First-principles data

Formula & Space group & Theory & Remark & Result \\
\hline
isoferroplatinum (Pt$_{3}$Fe) & - & HSE06 & not the ground state & volume of the conventional unit cell (4 atoms) 58.93 Å³; volume per atom 14.73 Å³ \\
orthorhombic CdBa$_{2}$As$_{2}$ & No. 72 & r2SCAN & - & volume of the conventional unit cell 657.6 Å³; number of formula units Z 4; volume per atom 32.88 Å³ \\
Ge3Sn & P-3m1 & PBEsol & - & volume of the conventional unit cell 205.6 Å³; number of formula units Z 2; volume per atom 25.70 Å³ \\
BAs & Fm-3m & r2SCAN & - & volume of the conventional unit cell (Z = 4) 97.40 Å³ \\
rhombohedral Zr$_{4}$BN$_{3}$ & No. 166 & r2SCAN+rVV10 & - & volume of the conventional unit cell (hexagonal axes, Z = 3) 303.1 Å³ \\
trigonal MoSe$_{2}$ & No. 157 & r2SCAN+rVV10 & - & volume of the conventional unit cell (9 atoms) 190.4 Å³ \\
orthorhombic Co$_{2}$MgY$_{5}$ & No. 71 & r2SCAN & - & volume of the conventional unit cell (Z = 2) 420.8 Å³ \\
triclinic Fe$_{4}$Na$_{6}$O$_{9}$ & No. 2 & r2SCAN & - & volume of the conventional unit cell 248.9 Å³; number of formula units Z 1 \\